| formula | space group | theory | unit cell volume (8 atoms) [Å³] |
|---|---|---|---|
| tetragonal PbCuSeF | P4/nmm, tetragonal | r²SCAN+rVV10 | 144.6 |